Y3Ga4Al4 [Immm] was studied in DFT (r2SCAN), where its principal EFG component Vzz at the Al site equals -0.98 ×10²¹ V/m², its EFG asymmetry parameter η at the Al site equals 0.28, its modulus of the aluminum nuclear quadrupole coupling e²Qq/h equals 3.47 MHz and its highest-frequency Al NQR line equals 1.02 MHz.